Simulation summary

| compound | space group | case | method | remark | result |
|---|---|---|---|---|---|
| MgAg2CaF6 | P21/c | electrons as charge carriers | r2SCAN + SOC | - | S at carrier concentration 1e+18 cm⁻³ and T = 600 K -499 μV K⁻¹; S at carrier concentration 1e+19 cm⁻³ and T = 600 K -303 μV K⁻¹; S at carrier concentration 1e+20 cm⁻³ and T = 600 K -127 μV K⁻¹ |
| BeZn3Se4 | P-43m | electrons as charge carriers | r2SCAN + SOC | - | S at carrier concentration 1e+18 cm⁻³ and T = 600 K -353 μV K⁻¹; S at carrier concentration 1e+19 cm⁻³ and T = 600 K -169 μV K⁻¹; S at carrier concentration 1e+20 cm⁻³ and T = 600 K -52 μV K⁻¹ |
| MgS | R3m | p-type conduction | HSE06 + SOC | - | S at carrier concentration 1e+18 cm⁻³ and T = 600 K 746 μV K⁻¹; S at carrier concentration 1e+19 cm⁻³ and T = 600 K 548 μV K⁻¹; S at carrier concentration 1e+20 cm⁻³ and T = 600 K 353 μV K⁻¹ |
| In2CuAgS4 | I-42m | p-type conduction | r2SCAN + SOC | The undoped crystal's own electrons and holes change the coefficient by 10 μV/K or more up to 10¹⁹ per cm³ at 600 K and up to 10²⁰ at 900 K, and the second set's often at heavier doping and lower temperature too. Those values, of which some even have their sign reversed, hang on the gap, and on giving electrons and holes the same relaxation time. r2SCAN usually makes a gap too narrow. HSE06 gives these bands a gap of 1.09 eV | S at carrier concentration 1e+18 cm⁻³ and T = 600 K -117 μV K⁻¹; S at carrier concentration 1e+19 cm⁻³ and T = 600 K 388 μV K⁻¹; S at carrier concentration 1e+20 cm⁻³ and T = 600 K 294 μV K⁻¹; S at carrier concentration 1e+21 cm⁻³ and T = 600 K 134 μV K⁻¹ |
| Cu2BaSe2 | I4/mmm | electrons as charge carriers | r2SCAN + SOC | The undoped crystal's own electrons and holes change the coefficient by 10 μV/K or more up to 10¹⁸ per cm³ at 600 K and up to 10¹⁹ at 900 K, and the second set's often at heavier doping and lower temperature too. Those values hang on the gap, and on giving electrons and holes the same relaxation time. r2SCAN usually makes a gap too narrow. HSE06 gives these bands a gap of 1.16 eV | S at carrier concentration 1e+18 cm⁻³ and T = 600 K -505 μV K⁻¹; S at carrier concentration 1e+19 cm⁻³ and T = 600 K -328 μV K⁻¹; S at carrier concentration 1e+20 cm⁻³ and T = 600 K -150 μV K⁻¹; S at carrier concentration 1e+21 cm⁻³ and T = 600 K -45 μV K⁻¹ |
| AlScTeO6 | P-31c | p-type conduction | r2SCAN + SOC | - | S at carrier concentration 1e+18 cm⁻³ and T = 600 K 861 μV K⁻¹; S at carrier concentration 1e+19 cm⁻³ and T = 600 K 663 μV K⁻¹; S at carrier concentration 1e+20 cm⁻³ and T = 600 K 465 μV K⁻¹; S at carrier concentration 1e+21 cm⁻³ and T = 600 K 269 μV K⁻¹ |
| ZnHgSe2 | I-42d | p-type conduction | r2SCAN + SOC | The undoped crystal's own electrons and holes change the coefficient by 10 μV/K or more up to 10¹⁸ per cm³ at 600 K and up to 10¹⁹ at 900 K, and the second set's often at heavier doping and lower temperature too. Those values, of which some even have their sign reversed, hang on the gap, and on giving electrons and holes the same relaxation time. r2SCAN usually makes a gap too narrow. HSE06 gives these bands a gap of 0.92 eV | S at carrier concentration 1e+18 cm⁻³ and T = 600 K 339 μV K⁻¹; S at carrier concentration 1e+19 cm⁻³ and T = 600 K 397 μV K⁻¹; S at carrier concentration 1e+20 cm⁻³ and T = 600 K 216 μV K⁻¹; S at carrier concentration 1e+21 cm⁻³ and T = 600 K 94 μV K⁻¹ |
| beta-RuP4 | P-1 | p-type conduction | HSE06 + SOC | - | S at carrier concentration 1e+18 cm⁻³ and T = 600 K 692 μV K⁻¹; S at carrier concentration 1e+19 cm⁻³ and T = 600 K 494 μV K⁻¹; S at carrier concentration 1e+20 cm⁻³ and T = 600 K 298 μV K⁻¹; S at carrier concentration 1e+21 cm⁻³ and T = 600 K 117 μV K⁻¹ |
| Y3Ba2Si2O8F5 | Pba2 | electrons as charge carriers | r2SCAN + SOC | - | S at carrier concentration 1e+18 cm⁻³ and T = 600 K -512 μV K⁻¹; S at carrier concentration 1e+19 cm⁻³ and T = 600 K -316 μV K⁻¹; S at carrier concentration 1e+20 cm⁻³ and T = 600 K -136 μV K⁻¹ |
| cubic Na3PSe4 | - | electrons as charge carriers | HSE06 + SOC | - | S at carrier concentration 1e+18 cm⁻³ and T = 600 K -496 μV K⁻¹; S at carrier concentration 1e+19 cm⁻³ and T = 600 K -300 μV K⁻¹; S at carrier concentration 1e+20 cm⁻³ and T = 600 K -126 μV K⁻¹ |
| Cu2Ba2O3 | C2/m | p-type conduction | r2SCAN + SOC | The holes are so heavy that they may hop rather than move in bands, which the calculation assumes | S at carrier concentration 1e+18 cm⁻³ and T = 600 K 863 μV K⁻¹; S at carrier concentration 1e+19 cm⁻³ and T = 600 K 665 μV K⁻¹; S at carrier concentration 1e+20 cm⁻³ and T = 600 K 466 μV K⁻¹; S at carrier concentration 1e+21 cm⁻³ and T = 600 K 268 μV K⁻¹ |
| SnHgAg2Te2Se2 | C2 | electrons as charge carriers | r2SCAN + SOC | The undoped crystal's own electrons and holes change the coefficient by 10 μV/K or more up to 10¹⁸ per cm³ at 300 K, up to 10¹⁹ at 600 K and up to 10¹⁹ at 900 K, and the second set's often at heavier doping and lower temperature too. Those values hang on the gap, and on giving electrons and holes the same relaxation time. r2SCAN usually makes a gap too narrow. HSE06 gives these bands a gap of 0.32 eV | S at carrier concentration 1e+18 cm⁻³ and T = 600 K -94 μV K⁻¹; S at carrier concentration 1e+19 cm⁻³ and T = 600 K -129 μV K⁻¹; S at carrier concentration 1e+20 cm⁻³ and T = 600 K -103 μV K⁻¹ |
| Sc2S3 | P-1 | electrons as charge carriers | HSE06 + SOC | - | S at carrier concentration 1e+18 cm⁻³ and T = 600 K -692 μV K⁻¹; S at carrier concentration 1e+19 cm⁻³ and T = 600 K -494 μV K⁻¹; S at carrier concentration 1e+20 cm⁻³ and T = 600 K -295 μV K⁻¹; S at carrier concentration 1e+21 cm⁻³ and T = 600 K -103 μV K⁻¹ |
| CuAg2PO4 | P1 | electrons as charge carriers | HSE06 + SOC | - | S at carrier concentration 1e+18 cm⁻³ and T = 600 K -551 μV K⁻¹; S at carrier concentration 1e+19 cm⁻³ and T = 600 K -354 μV K⁻¹; S at carrier concentration 1e+20 cm⁻³ and T = 600 K -168 μV K⁻¹; S at carrier concentration 1e+21 cm⁻³ and T = 600 K -44 μV K⁻¹ |
| Mg7Si8O24 | C2/m | electrons as charge carriers | HSE06 + SOC | - | S at carrier concentration 1e+18 cm⁻³ and T = 600 K -686 μV K⁻¹; S at carrier concentration 1e+19 cm⁻³ and T = 600 K -487 μV K⁻¹; S at carrier concentration 1e+20 cm⁻³ and T = 600 K -287 μV K⁻¹; S at carrier concentration 1e+21 cm⁻³ and T = 600 K -72 μV K⁻¹ |
| TiCa2O4 | I4/mmm | p-type conduction | r2SCAN + SOC | - | S at carrier concentration 1e+18 cm⁻³ and T = 600 K 722 μV K⁻¹; S at carrier concentration 1e+19 cm⁻³ and T = 600 K 524 μV K⁻¹; S at carrier concentration 1e+20 cm⁻³ and T = 600 K 328 μV K⁻¹; S at carrier concentration 1e+21 cm⁻³ and T = 600 K 146 μV K⁻¹ |
| alpha-AgSbS2 | C2/c | holes | HSE06 + SOC | - | S at carrier concentration 1e+18 cm⁻³ and T = 600 K 743 μV K⁻¹; S at carrier concentration 1e+19 cm⁻³ and T = 600 K 545 μV K⁻¹; S at carrier concentration 1e+20 cm⁻³ and T = 600 K 347 μV K⁻¹; S at carrier concentration 1e+21 cm⁻³ and T = 600 K 155 μV K⁻¹ |
| SrBaTe4 | P4/nbm | p-type conduction | HSE06 + SOC | - | S at carrier concentration 1e+18 cm⁻³ and T = 600 K 495 μV K⁻¹; S at carrier concentration 1e+19 cm⁻³ and T = 600 K 300 μV K⁻¹; S at carrier concentration 1e+20 cm⁻³ and T = 600 K 127 μV K⁻¹ |
| AgGaO2 | Pna21 | electrons | HSE06 + SOC | - | S at carrier concentration 1e+18 cm⁻³ and T = 600 K -422 μV K⁻¹; S at carrier concentration 1e+19 cm⁻³ and T = 600 K -230 μV K⁻¹; S at carrier concentration 1e+20 cm⁻³ and T = 600 K -80 μV K⁻¹ |
| Bi2GeO5 | Cmc21 | electrons | HSE06 + SOC | - | S at carrier concentration 1e+18 cm⁻³ and T = 600 K -541 μV K⁻¹; S at carrier concentration 1e+19 cm⁻³ and T = 600 K -345 μV K⁻¹; S at carrier concentration 1e+20 cm⁻³ and T = 600 K -162 μV K⁻¹; S at carrier concentration 1e+21 cm⁻³ and T = 600 K -29 μV K⁻¹ |
| Rb2PdI2Br4 | I4/mmm | electrons | r2SCAN + SOC | The undoped crystal's own electrons and holes change the coefficient by 10 μV/K or more up to 10¹⁹ per cm³ at 600 K and up to 10¹⁹ at 900 K, and the second set's often at heavier doping and lower temperature too. Those values hang on the gap, and on giving electrons and holes the same relaxation time. r2SCAN usually makes a gap too narrow. HSE06 gives these bands a gap of 0.85 eV | S at carrier concentration 1e+18 cm⁻³ and T = 600 K -314 μV K⁻¹; S at carrier concentration 1e+19 cm⁻³ and T = 600 K -300 μV K⁻¹; S at carrier concentration 1e+20 cm⁻³ and T = 600 K -155 μV K⁻¹; S at carrier concentration 1e+21 cm⁻³ and T = 600 K -40 μV K⁻¹ |
| U2Na2SiO8F2 | I41/amd | p-type conduction | HSE06 + SOC | - | S at carrier concentration 1e+18 cm⁻³ and T = 600 K 676 μV K⁻¹; S at carrier concentration 1e+19 cm⁻³ and T = 600 K 479 μV K⁻¹; S at carrier concentration 1e+20 cm⁻³ and T = 600 K 285 μV K⁻¹; S at carrier concentration 1e+21 cm⁻³ and T = 600 K 104 μV K⁻¹ |
| V2ZrCaO8 | I-4m2 | p-type conduction | HSE06 + SOC | - | S at carrier concentration 1e+18 cm⁻³ and T = 600 K 802 μV K⁻¹; S at carrier concentration 1e+19 cm⁻³ and T = 600 K 604 μV K⁻¹; S at carrier concentration 1e+20 cm⁻³ and T = 600 K 406 μV K⁻¹; S at carrier concentration 1e+21 cm⁻³ and T = 600 K 216 μV K⁻¹ |
| Sn3F8 | P21/c | p-type conduction | r2SCAN + SOC | - | S at carrier concentration 1e+18 cm⁻³ and T = 600 K 760 μV K⁻¹; S at carrier concentration 1e+19 cm⁻³ and T = 600 K 562 μV K⁻¹; S at carrier concentration 1e+20 cm⁻³ and T = 600 K 364 μV K⁻¹; S at carrier concentration 1e+21 cm⁻³ and T = 600 K 170 μV K⁻¹ |